First-principles data

According to r2SCAN+rVV10, C32H20Cu2Mo4N4O17 (P-1) has an elastic constant C24 of 9.1 GPa, an elastic constant C25 of -4.4 GPa, an elastic constant C26 of -5.2 GPa, an elastic constant C34 of 1.3 GPa, an elastic constant C35 of -4.9 GPa and an elastic constant C36 of -0.1 GPa.